DFT results

| Formula | Symmetry | Theory | Compression modulus [GPa] |
|---|---|---|---|
| Y2Rh4ZnGa3 | P-4m2 | r²SCAN | 135 |
| CsDyZnTe3 | Cmcm | r2SCAN+rVV10 | 23 |